crystal & space group & measured & functional & bulk modulus K [GPa] \\
\hline
CdSnSbP & #24 & - & r²SCAN+rVV10 & 53 \\
ScAgGa & #44 & - & PET-OMat-S (machine-learned potential) & 82 \\
ilmenite cadmium titanate & #148 & CdTiO3 (phase not stated): bulk modulus = 214 GPa & r2SCAN meta-GGA & 171 \\
YInTeSe & R3m & - & r²SCAN+rVV10 & 32 \\
Ag$_{2}$MgSnSe$_{4}$ & #82 & - & r²SCAN+rVV10 & 51 \\
Cs$_{3}$PaTe$_{4}$ & #65 & - & r²SCAN+rVV10 & 20 \\
AlVO4 & C2/m & - & SevenNet-l3i5 (machine-learned potential) & 141 \\
LaTeF & P-6m2 & - & DFT (PBEsol) & 77 \\
SrZnSn$_{3}$ & #107 & - & r2SCAN meta-GGA & 48 \\
Li$_{12}$BiSb$_{3}$ & #221 & - & MACE-MPA-0 (machine-learned potential) & 32 \\
P$_{2}$S$_{7}$ & #2 & - & r²SCAN+rVV10 & 13 \\
Rh$_{2}$PdSb & #139 & - & PET-MAD-S 1.6 (machine-learned potential) & 179 \\